formula  symmetry  method  result
Ba₂ZnP₂  #72  r²SCAN+rVV10  volume of the conventional unit cell (20 atoms) 564.6 Å³
AgFeClBr₃  #1  MACE-MPA-0 (machine-learned potential)  volume of the conventional unit cell 209.7 Å³; number of formula units Z 1; volume per atom 34.95 Å³
LaGeP2  P-1  r²SCAN+rVV10  volume of the conventional unit cell 177.0 Å³; number of atoms in the cell 8; volume per atom 22.12 Å³
Ru₃NiSi₄  #6  SevenNet-0 (machine-learned potential)  volume of the conventional unit cell 107.5 Å³; number of formula units Z 1